## MgVP2O7 in C2
r2SCAN+U results
⟨q_Bader⟩(Mg): 1.79 e
⟨q_Bader⟩(V): 1.59 e
⟨q_Bader⟩(P): 3.91 e
⟨q_Bader⟩(O): -1.60 e

## HfTa2VC3 in R3m, neutral C vacancy (Vac_C) (next to 6 Ta), 28 atoms/cell
r²SCAN results
electronic density of states near the Fermi level (within about 0.4 eV): 0.489 states/eV per atom

## Pr5Bi3 in P6_3/mcm
r2SCAN+rVV10 results
plasma frequency ωp: 2.69 eV
root-mean-square Fermi velocity: 3.29 ×10⁵ m/s
product of resistivity and mean free path: 24.7 ×10⁻¹⁶ Ω m²
ωp,min: 2.01 eV
largest principal plasma frequency: 3.70 eV
product of bulk resistivity and mean free path (ρ0λ) along the optimal axis: 13.9 ×10⁻¹⁶ Ω m²

## Cs2Ni5Mn2Al2O14 in P-1
r2SCAN+U+rVV10 results
volume: 12.9 A^3/atom

## Mg4AgGa5 in P4/mmm
r²SCAN results
⟨q_Bader⟩(Mg): 1.52 e
⟨q_Bader⟩(Ag): -0.19 e
⟨q_Bader⟩(Ga): -1.18 e

## Zr2Ni3P3 in Pnma
PBEsol results
plasma frequency: 2.3 eV
rms electron speed at EF: 0.23 ×10⁶ m/s
total density of states at EF (spin up + spin down): 0.51 per eV per atom
electron-phonon interaction constant λel-ph: 0.35
electron–phonon transport coupling constant λtr: 0.36
phonon energy at which the cumulative transport electron-phonon coupling reaches half its total: 20 meV

## non-crystalline (B2O3)0.59(Li2O)0.25(Y2O3)0.16
r²SCAN results
remark: a learned potential made the glass
static relative permittivity εr: 8.814

## Sc4CuGa3 in R-3m
r²SCAN results
Sc 3d orbital occupancy per atom: 1.9
Sc 3d-band center vs. EF (occupied states): -1.89 eV
Cu 3d orbital occupancy per atom: 9.7
Cu 3d-band center vs. EF (occupied states): -3.17 eV
Ga 4s orbital occupancy per atom: 1.2
Ga 4s-band center vs. EF (occupied states): -6.69 eV

## Rb2SiF6 in Fm-3m
HSE06 results
calculated VBM–CBM gap: 9.58 eV

## NbAsP in P4/nmm
PBEsol results
volume: 15.8 A^3/atom

## Y4Mo2Si3C3 in C2/c
r²SCAN results
distance between the nearest molybdenum and carbon atoms: 2.12 Å
first-neighbor distance r(Si–Si): 2.40 Å
distance between the nearest yttrium and carbon atoms: 2.44 Å

## LaAuO in P4/nmm
HSE06 results
volume: 20.8 A^3/atom

## Cs2HfI6 in Fm-3m
r2SCAN+rVV10 results
one-dimensional rms displacement of Cs atoms at 298 K: 0.196 Å
one-dimensional rms displacement of Hf atoms at 298 K: 0.141 Å
one-dimensional rms displacement of I atoms at 298 K: 0.176 Å

## Ru3CoAgAl4 in Fmm2
SOGGA11 results
remark: doubtful: the average over energy may be far from the value at the Fermi level itself, and can even change the other way
electronic density of states near the Fermi level (within about 0.2 eV): 0.794 states/eV per atom

## ordered Cs0.5Rb0.5GdS2 in P-6m2
r2SCAN+rVV10 results
ΔHf: -2.14 eV atom⁻¹

## CeAm2O6 in P-3m1
r²SCAN results
average volume of cerium atoms by Bader partitioning: 14.9 Å3
average volume of americium atoms by Bader partitioning: 15.1 Å3
average volume of oxygen atoms by Bader partitioning: 12.2 Å3

## CaFe2O4-type CaGa2O4
r²SCAN results
one-dimensional rms displacement of Ca atoms at 0 K: 0.043 Å
one-dimensional rms displacement of Ga atoms at 0 K: 0.035 Å
one-dimensional rms displacement of O atoms at 0 K: 0.051 Å

## Hf2TiPd4Sb4 in I-42m
r²SCAN results
ε_inf: 18.1
ionic dielectric constant ε_ion: 3.13
refr. index: 4.25
double refraction: 0.099
electronic zero-frequency reflectivity R(0): 0.383
electronic contribution to the polarizability: 49.4 Å³ per formula unit

## cubic ScB12, dilute Mg incorporated on the Sc sublattice (MgSc)
r²SCAN results
dissolution energy at saturation: 1.32 eV
solute-induced volume change: 0.8 Å³ per solute atom
maximum binding energy between the solute and a neighbouring vacancy: 0.19 eV

## Ga3NPSb in P3m1
PET-MAD-S 1.6 (machine-learned potential) results
lowest optical phonon frequency at Γ (imaginary shown as negative): 49.19 cm^-1

## non-crystalline B26C65N9 (at.%, density 2.812 g/cm³)
r2SCAN+rVV10 results
remark: a learned potential made the glass
300 K min. thermal conductivity (Cahill-Pohl): 1.9 W m-1 K-1
Cahill–Pohl κ_min in the high-temperature limit: 4.6 W m-1 K-1
longitudinal sound velocity vl: 13.8 km/s
shear wave velocity: 8.16 km/s

## BaCuAl6 in P4/mmm
r²SCAN results
energy below which phonons contribute half of the electrical resistivity at 77 K: 14 meV

## InP(100)/ZnSnP2(100) heterojunction, fit 3
r2SCAN+rVV10 with HSE06 band edges results
remark: not checked against measurements
valence band offset (film relative to the substrate): -0.13 eV
conduction band offset (film relative to the substrate): -0.46 eV

## ordered Hf0.5Ti0.5Rh3 in P4/mmm, (001) biaxial strain, ε = +2.4%
rMS-RPBEl results
calculated VBM–CBM gap: 0.00 eV